Calculated properties

Compound & Symmetry & Case & Functional & Remark & Result \\
\hline
As2 O8 Rb2 Zr1 & P$\bar{3}$ & - & r2SCAN + SOC & - & r²SCAN energy gap with spin-orbit interaction 5.02 eV \\
Fe4Ni15Al & P4/mmm & - & r2SCAN meta-GGA & - & formation enthalpy -0.19 eV atom⁻¹ \\
HfNi$_2$Si$_2$/Cd$_2$SeTe (110) stack & - & - & r2SCAN with HSE06 band edges & this method failed its lab check & Φ$_{Bn}$ -0.09 eV; Φ$_{Bp}$ 1.19 eV \\
Ge1 Mg2 Se6 Si1 & R3 & - & DFT-LDA & - & formation enthalpy -0.54 eV atom⁻¹ \\
Ge1 Hg3 O4 & P1 & -1.5% biaxial strain in the (100) plane & rev-vdW-DF2 & - & electron band mass 0.58 m_0 \\
tin germanide SnGe$_3$ & P3m1 & -1% uniaxial strain along [11-20] & r2SCAN meta-GGA & - & unit cell dimension a 4.160 Å; c 6.889 Å; crystal density 5.449 g/cc; average nearest-neighbor distance 2.509 Å; shortest Sn nearest-neighbour distance 2.586 Å; maximum first-shell bond length around tin 2.659 Å \\
C$_{16}$H$_{15}$N$_3$O$_2$ & Cc & - & r2SCAN+rVV10 & - & carbon 2p occupation number per atom 2.8; carbon 2p band centre (filled states only, valence band top at zero) -5.41 eV; hydrogen 1s occupation number per atom 0.7; hydrogen 1s band centre (filled states only, valence band top at zero) -6.20 eV; oxygen 2p occupation number per atom 4.2; oxygen 2p band centre (filled states only, valence band top at zero) -5.04 eV \\
TiPd$_2$ intermetallic & Immm & - & r2SCAN meta-GGA & - & interband part of Im ε(ω) at a photon energy of 3 eV 29; interband part of Im ε(ω) at a photon energy of 5 eV 8.8 \\
H$_2$S·2HF & P1 & - & r2SCAN+rVV10 & - & electron effective mass at 16° from the normal to the bc plane 0.47 m_0; conduction-band effective mass at 25° from [11$\bar{1}$] 0.56 m_0; conduction-band effective mass at 16° from [011] 0.66 m_0 \\
ZrPd2Cu & Pmmn & - & r2SCAN meta-GGA & - & 400–700 nm absorption cross section per volume of a sphere in water in the small-particle limit 11 μm²/μm³; 700–1350 nm absorption cross section per volume of a sphere in water in the small-particle limit 6.4 μm²/μm³ \\
Li4 O5 Se1 & C2/c & p-type transport & HSE06 + SOC & - & thermoelectric power at room temperature and a carrier density of 1e+18 cm⁻³ 681 μV/K; thermoelectric power at room temperature and a carrier density of 1e+19 cm⁻³ 483 μV/K; thermoelectric power at room temperature and a carrier density of 1e+20 cm⁻³ 289 μV/K; thermoelectric power at room temperature and a carrier density of 1e+21 cm⁻³ 123 μV/K \\
protactinium chloride PaCl$_4$ & I4$_1$/a & - & r2SCAN+rVV10 & - & calculated band gap 0.72 eV \\
yttrium lutetium indium oxide YLuInO$_2$ & I4mm & - & optPBE-vdW & - & volume per atom 20.4 Å³ per atom \\
Al1 Br4 Cl6 H1 N3 P3 & P$\bar{1}$ & - & r2SCAN+rVV10 & - & energy above the ground-state hull 13 meV atom⁻¹; cohesive energy 3.35 eV atom⁻¹; crystal density 2.62 g/cc \\
Tm$_2$In intermetallic & P6$_3$/mmc & - & r2SCAN meta-GGA & - & C11 106 GPa; C12 62.4 GPa; C13 26.3 GPa; C33 115 GPa; C44 39.7 GPa \\
TiPt2Cu & Pmmn & - & r2SCAN meta-GGA & - & interband part of Im ε(ω) at a photon energy of 3 eV 21; interband part of Im ε(ω) at a photon energy of 5 eV 8.2 \\
chalcopyrite BeGeAs$_2$ & - & 3d core orbital of germanium, reference: germanium, in space group 227 & r2SCAN meta-GGA & - & core-level binding energy referenced to the VBM 29.77 eV; ΔBE 0.41 eV; initial-state shift 0.29 eV; final-state screening contribution to the chemical shift 0.11 eV \\
C2 Hg1 I1 K1 N2 & Cmcm & - & r2SCAN+rVV10 & - & r.m.s. amplitude of vibration of iodine parallel to the a axis at 298 K 0.139 Å; √⟨u_b²⟩ of I at 298 K 0.196 Å; rms vibrational amplitude of iodine in the c direction at 298 K 0.159 Å \\
CaPtSn2 & P21/m & - & r2SCAN meta-GGA & - & volume per atom 24.7 Å³ per atom \\
Ac1 Rb2 Sb1 Te4 & P2/m & - & r2SCAN+rVV10 shifted to the HSE06 gap & - & calculated offset of the absorption onset above the band gap 0.34 eV; direct absorption onset at α = 10 μm⁻¹ 2.32 eV; optical absorption coefficient for vertical transitions at a wavelength of 589 nm 1.6 per μm; ideal PCE at 0.5 μm absorber thickness (direct transitions only) 18.8 % \\
lithium hafnium sulfide Li$_4$Hf$_3$S$_8$ & R$\bar{3}$m & - & r2SCAN meta-GGA & - & volume per atom 20.1 Å³ per atom \\
P$\bar{3}$m1 MgAl$_2$C$_2$ (10$\bar{1}$1)/P6$_3$mc ZnO (10$\bar{1}$0) heterojunction & - & - & r2SCAN+rVV10 with HSE06 band edges & - & valence band step from the substrate to the film 1.94 eV; conduction band step from the substrate to the film 1.94 eV \\
neodymium silver selenide Nd$_5$AgSe$_8$ & I$\bar{4}$ & (211)-oriented surface & r2SCAN+rVV10 & - & specific surface energy 0.76 J m-2 \\
Cu1 Fe2 O10 P2 & P2$_1$/c & - & r2SCAN+U & - & formation enthalpy -1.77 eV atom⁻¹ \\